{"formula": "BIr₃LaSi", "sg": "P6̄m2", "xc": "r2SCAN, with independent particles", "extinction coefficient k of the film at 193 nm": 1.84, "refractive index n of the film at 193 nm": 2.45, "thickness for OD 3 at 193 nm [nm]": 56}